* MoO2(10-1) (P21/c) deposited on AgAlTe2(101) (I-42d): r²SCAN+rVV10 shortest nearest-neighbor distance across the interface 1.78 Å, interfacial dipole shift -0.45 eV